SCAN predicts that Ti2N [Cmcm] has a density of states within about 0.2 eV of the Fermi level of 0.446 states/eV per atom.